HSE06 predicts that the (100) face of GaAl₄P₂As₃ (space group I4̄m2) (thickness t = 4.0 Å) has a surface electron affinity of 3.39 eV.
r2SCAN+rVV10 gives Ag2MnSiSe4 (space group I-42m) a field gradient Vzz (Ag) of -4.97 ×10²¹ V/m², a field gradient's asymmetry (Ag) of 0.01, a field gradient Vzz (Mn) of 4.29 ×10²¹ V/m², a field gradient's asymmetry (Mn) of 0.00, a quadrupole coupling size (Mn) of 34.2 MHz and a highest NQR line (Mn) of 10.3 MHz.
HSE06 predicts that TlAl₃As₄ (space group Pmn2₁) has a calculated least direct gap of 1.60 eV.
LDA gives ordered Cs₀.₅Rb₀.₅F (space group P4/mmm) a formation energy of -2.95 eV per atom.
r2SCAN+rVV10 with HSE06 band edges predicts that the point defect Te_Br in Nb₃SBr₇ (space group P3m1) (Wyckoff position 3d (0.83, 0.17, 0.73)) has an emission width at 300 K (hole capture at charge -1) of 0.25 eV.
r2SCAN+rVV10 gives TeS₂ (space group C2) a mean Bader charge (Te) of 0.60 e and a mean Bader charge (S) of -0.30 e.
r2SCAN predicts that Ba₂YAmO₆ (space group Fm3̄m) has a largest spin moment within a sphere of 3.93 μB.
r2SCAN predicts that Hf₂Mn₃Ge (space group P6₃/mmc) has a nearest neighbours (Mn–Mn) of 2.53 Å, a nearest neighbours (Mn–Ge) of 2.57 Å and a nearest neighbours (Hf–Mn) of 2.90 Å.